Crystal	Space group	System	Functional	Result
Zn$_3$CrN$_4$	Pmn2$_1$, No. 31	-	r2SCAN	largest linear electro-optic coefficient 2.06 pm/V; largest EO figure of merit n³r 50.1 pm/V; max. EO figure of merit n³r/ε$_r$ (ε$_r$ parallel to the field) 2.75 pm/V
Zn$_2$Sn$_3$O$_8$	P6$_3$mc, No. 186	absolute temperature 600 K	r2SCAN	phonon frequency below which 50% of the heat is carried 60 cm^-1; phonon frequency below which 90% of the heat is carried 181 cm^-1